Crystal  Space group  System  Method  Remark  Result
Li2PdO2  Immm  Li on Pd's site  r²SCAN with HSE06 band edges  further charges may be stable  transition level above valence band (0/-1) 0.85 eV; transition level below conduction band (0/-1) 2.35 eV
monoclinic HfO2  P2_1/c  calcium replacing hafnium paired with titanium replacing hafnium (Ca_{Hf}–Ti_{Hf})  PBE0  the host may rearrange around Ca_Hf–Ti_Hf(+1); the host may rearrange around Ca_Hf–Ti_Hf(0)  transition level above valence band (+1/0) 0.77 eV
Cu2CdSiTeSe3  Cm  N on Te's site  DD-RSH-CAM  -  transition level above valence band (0/-1) 0.06 eV; transition level below conduction band (0/-1) 1.72 eV
2H delafossite AgCoO2  -  cobalt interstitial (Co_{i})  HSE06 hybrid DFT  -  transition level above valence band (+2/+1) 0.30 eV; transition level below conduction band (+2/+1) 2.47 eV; transition level above valence band (+1/0) 0.86 eV; transition level below conduction band (+1/0) 1.91 eV
wurtzite AlN  -  titanium replacing aluminum (Ti_{Al})  r²SCAN with HSE06 band edges  -  transition level above valence band (+1/0) 3.90 eV; transition level below conduction band (+1/0) 1.70 eV; transition level above valence band (0/-1) 5.02 eV; transition level below conduction band (0/-1) 0.58 eV
Ag10S11Si3  P-1  chromium replacing silver (Cr_{Ag}), on the 2i (0.01, 0.27, 0.31) site  HSE06 hybrid DFT  -  transition level above valence band (+1/0) 1.28 eV; transition level below conduction band (+1/0) 0.73 eV
beta-Ga2O3  -  carbon replacing oxygen (C_{O})  r2SCAN meta-GGA  -  transition level above valence band (+4/0) 1.34 eV; transition level above valence band (0/-1) 2.60 eV; transition level above valence band (-1/-2) 3.24 eV
S4SrY2  Pnma  lithium replacing strontium (Li_{Sr})  HSE06 hybrid DFT  -  transition level above valence band (+1/-1) 0.34 eV; transition level below conduction band (+1/-1) 2.43 eV
Sr6Al7O16F  I-42d  interstitial H  HSE06 hybrid DFT  -  transition level above valence band (+1/-1) 3.79 eV; transition level below conduction band (+1/-1) 1.48 eV
SSb2Te2  R-3m  antimony interstitial (Sb_{i})  r²SCAN+rVV10 with HSE06 band edges  further charges may be stable  transition level above valence band (+3/+2) 0.45 eV; transition level below conduction band (+3/+2) 0.01 eV; transition level above valence band (+2/+1) 0.45 eV; transition level below conduction band (+2/+1) 0.00 eV; transition level above valence band (+1/0) 0.46 eV; transition level below conduction band (+1/0) 0.00 eV
Ba2InSbO6  Fm-3m  F on O's site  r²SCAN with HSE06 band edges  further charges may be stable  transition level above valence band (+1/0) 2.61 eV; transition level below conduction band (+1/0) 0.01 eV
BaGeS4Si  P2_1/m  hydrogen interstitial (H_{i})  HSE06 hybrid DFT  -  transition level above valence band (+1/-1) 1.91 eV; transition level below conduction band (+1/-1) 1.48 eV
NaSi  C2/c  nitrogen replacing silicon (N_{Si}), site (0.06, 0.2, 0.69), multiplicity 8, Wyckoff letter f  r²SCAN with HSE06 band edges  -  transition level above valence band (+1/-1) 1.21 eV; transition level below conduction band (+1/-1) 0.47 eV
SrGaAlS4  P4/nbm  Ga vacancy  r²SCAN with HSE06 band edges  further charges may be stable  transition level above valence band (+3/+1) 0.49 eV; transition level below conduction band (+3/+1) 3.25 eV; transition level above valence band (+1/-1) 1.76 eV; transition level below conduction band (+1/-1) 1.98 eV; transition level above valence band (-2/-3) 2.63 eV; transition level below conduction band (-2/-3) 1.11 eV
zinc-blende GaAs  F-43m  Ga on As's site next to Sn on Ga's site  HSE06 hybrid DFT  Ga_As–Sn_Ga(+1) can rearrange into a lower defect; Ga_As–Sn_Ga(0) can rearrange into a lower defect  transition level above valence band (+1/0) 0.13 eV; transition level below conduction band (+1/0) 1.21 eV
theta-Al2O3  -  oxygen-site vacancy (V_{O})  HSE06 hybrid DFT  -  transition level above valence band (+2/0) 3.30 eV; transition level below conduction band (+2/0) 3.26 eV; transition level above valence band (0/-1) 6.51 eV; transition level below conduction band (0/-1) 0.06 eV
2H-MoS2  P6_3/mmc  selenium replacing sulfur paired with a molybdenum-site vacancy (Se_{S}–V_{Mo})  HSE06 hybrid DFT  Se_S–v_Mo(-3) may not be converged  transition level above valence band (-2/-3) 1.42 eV; transition level below conduction band (-2/-3) 0.01 eV
H3NO6Sr2  P-62m  strontium interstitial (Sr_{i})  HSE06 hybrid DFT  further charges may be stable  transition level above valence band (+2/+1) 2.34 eV; transition level below conduction band (+2/+1) 2.40 eV
O6SnSrTe  P312  antisite tin on the tellurium sublattice (Sn_{Te})  r²SCAN with HSE06 band edges  further charges may be stable  transition level above valence band (-1/-2) 2.66 eV; transition level below conduction band (-1/-2) 1.93 eV
Ba2S4Ti  P2_1/m  lanthanum replacing barium (La_{Ba}), Wyck. 2e, frac. coords [0.21, 0.25, 0.04]  r²SCAN+rVV10 with HSE06 band edges  further charges may be stable  transition level above valence band (+1/0) 2.51 eV; transition level below conduction band (+1/0) 0.79 eV
1T-SSeSn  -  tin-site vacancy (V_{Sn})  r²SCAN+rVV10 with HSE06 band edges  -  transition level above valence band (+4/+2) 0.11 eV; transition level below conduction band (+4/+2) 1.51 eV; transition level above valence band (+2/+1) 0.49 eV; transition level below conduction band (+2/+1) 1.14 eV; transition level above valence band (+1/0) 0.68 eV; transition level below conduction band (+1/0) 0.95 eV
InSbSe  Pm  hydrogen interstitial (H_{i})  r²SCAN+rVV10 with HSE06 band edges  -  transition level above valence band (+1/-1) 0.74 eV; transition level below conduction band (+1/-1) 0.62 eV
GePdS3  C2/m  sulfur interstitial (S_{i})  r²SCAN+rVV10 with HSE06 band edges  further charges may be stable  transition level above valence band (+2/0) 0.31 eV; transition level below conduction band (+2/0) 1.91 eV; transition level above valence band (0/-2) 2.10 eV; transition level below conduction band (0/-2) 0.13 eV
BaSb2Se4  P2_1/c  barium-site vacancy (V_{Ba}), Wyck. 4e, frac. coords [0.16, 0.19, 0.11]  r²SCAN+rVV10 with HSE06 band edges  -  transition level above valence band (+2/0) 0.05 eV; transition level below conduction band (+2/0) 1.59 eV; transition level above valence band (0/-2) 0.39 eV; transition level below conduction band (0/-2) 1.25 eV